Calculated properties

formula	space group	case	functional	remark	result
Ag7Sn	Fm-3m	-	r2SCAN	-	density of states at the Fermi level with spin-orbit coupling 0.21 per eV per atom
As$_4$Ca$_2$Ni$_3$Sc	No. 115	-	r2SCAN	-	shortest Ni–As bond length 2.37 Å; shortest Sc–As bond length 2.61 Å; shortest Ca–As bond length 3.13 Å
Ag$_4$Dy$_3$Sn$_4$	No. 71	-	r2SCAN	-	electron occupation of the 5d subshell per dysprosium atom 2.2; centroid of the occupied Dy 5d PDOS (E$_F$ = 0) -2.26 eV; electron occupation of the 4d subshell per silver atom 9.8; centroid of the occupied Ag 4d PDOS (E$_F$ = 0) -5.39 eV; electron occupation of the 5s subshell per tin atom 1.4; centroid of the occupied Sn 5s PDOS (E$_F$ = 0) -7.90 eV
Ag$_3$CuLiZn$_4$	No. 44	-	HSE06	-	density of states within about 0.2 eV of the Fermi energy 0.230 states/eV per atom
Sr4Ti3GeO12	P4/mmm	(100) surface	r2SCAN	-	surface energy γ 1.22 J/m^2
ZrTiN2O	Fmm2	-	PBEsol	doubtful: it relaxed to a cell whose proportions differ from the given one's by over 8%	static relative permittivity 25.0
BaSr3Ca2	Cmcm	-	r2SCAN	-	electron occupation of the 5p subshell per barium atom 6.0; occupied Ba 5p band center relative to the valence band maximum -14.61 eV
Ga$_3$Ge$_2$Mg$_8$	No. 65	-	r2SCAN	metallic, and in good metals electrons carry most of the heat	K/μ 1.56; speed of longitudinal sound waves 5.32 km/s; shear wave velocity 3.13 km/s; mean sound velocity v$_m$ 3.47 km/s; Debye temp. 375 K; κ$_{min}$ 0.85 W/m·K